formula, symmetry, system, theory, calculated minimum vertical band gap [eV]
ordered In0.6Ga0.4P0.4Sb0.6(11-20) surface, "R3m, #160", 8.6 Å thin film, HSE, 1.510